Calculated properties

hexagonal Ni$_{2}$HfSb (space group P6$_{3}$/mmc, hexagonal) | DFT-r2SCAN | resistivity × MFP, worst axis 32.0 ×10⁻¹⁶ Ω m²
trigonal YGeTaO$_{6}$ (space group P312, trigonal), (0001) biaxial strain, ε = -1% | DFT-r2SCAN | median energy of optical transitions 9.596 eV | energy difference ΔE with respect to the unstrained lattice 2.969 meV atom⁻¹ | average in-plane stress (σ$_{xx}$ + σ$_{yy}$)/2 (tensile > 0) -3.671 GPa
orthorhombic SrZrO$_{3}$ (space group Pnma, orthorhombic) | HSE06, of the electrons alone, at long wavelengths | birefringence 0.008 | refr. index 2.003
hexagonal RbCdCO$_{3}$H (space group P$\bar{6}$m2, hexagonal) | DFT-r2SCAN | electron band mass 0.36 mₑ
Fr4CdNi3F12 (space group R-3m) | r2SCAN+U | electron band mass 0.96 mₑ
hexagonal YNi$_{3}$Ga$_{2}$ (space group P6/mmm, hexagonal) | DFT-r2SCAN | (1/ρ)(dρ/dT) at 300 K 0.36 % per K | electrical resistivity at 77 K 3.7 μΩ·cm | lowest 8 nm nanowire resistivity among the three axes at 300 K 12 μΩ·cm | current-weighted average electron MFP ⟨ℓ⟩ at 300 K 7.0 nm | Drude momentum relaxation time at 300 K 14 fs | electronic part of the thermal conductivity at 300 K derived from the electrical resistivity via the W–F law 33 W m-1 K-1
monoclinic Na$_{3}$NiGa$_{2}$O$_{6}$ (space group C2/m, monoclinic) | r2SCAN+U | energy separation to the next valence band of the same spin 0.76 eV
tetragonal Zr$_{3}$SiO$_{8}$ (space group I$\bar{4}$2m, tetragonal), Ni replacing Zr (Ni$_{\mathrm{Zr}}$), 4d site at (0, 0.5, 0.25) | r2SCAN with HSE06 band edges | ZPL (e⁻ capture at q = -1) 3.59 eV | reorganization energy for electron capture by the q = -1 defect 0.93 eV | average phonon energy for electron capture in charge state -1 63 meV | lower-bound Huang-Rhys factor for capture of an electron by the defect with charge -1 14.9 | luminescence peak if a centre of charge -1 captures an electron radiatively 2.66 eV
CoAl(110) coating on rutile-type MgF$_{2}$(100) | r2SCAN+rVV10 | interface spacing 2.27 angstrom
rhombohedral Sc$_{4}$Co$_{2}$Ni (space group R$\bar{3}$m, rhombohedral) | DFT-r2SCAN | atomic volume 17.1 Å³ per atom
In$_{0.39}$Zn$_{0.32}$Sn$_{0.29}$O$_{1.485}$ glass | DFT-r2SCAN (remark: a learned potential made the glass) | zero-frequency dielectric constant 15.765
triclinic ZnInF$_{4}$ (space group P1, triclinic) | DFT-r2SCAN | nearest-neighbour bond length d(Zn–F) 1.90 angstrom | nearest-neighbour bond length d(In–F) 2.10 angstrom